Computed values

When Mn5C2 (C2/c) is calculated with DFT (r2SCAN), the net magnetic moment is 1.27 μB/formula unit. When Be2SeS (I-42d) is calculated with hybrid DFT (HSE06), the total magnetic moment per formula unit is 0.00 μB. When VMoS2Te2 (Cm) is calculated with r2SCAN+D3(BJ) (remark: another spin order may be lower), the magnetic moment per formula unit is 0.97 μB. We ran DFT (r2SCAN) on L10 NiFe (P4/mmm) and found that its total spin moment is 3.43 μB per formula unit. We ran DFT (r2SCAN) on Li2SeO4·H2O (P1) and found that its net moment is 0.00 μB/formula unit. When Fe3CoNi2 (P4/mmm) is calculated with DFT-PBEsol (remark: another spin order may be lower), the magnetic moment is 10.31 μB/formula unit. We ran hybrid DFT (HSE06) on CoPt2 (P-62m) (remark: doubtful: the run may have ended in a false, metastable or unconverged electronic or spin state; another spin order may be lower) and found that its total moment μ_tot is 3.00 μB per formula unit. We ran DFT-PBEsol on TaNbV2O6 (R3) (remark: other calculations of this phase find no net moment) and found that its net moment is 3.70 μB/formula unit.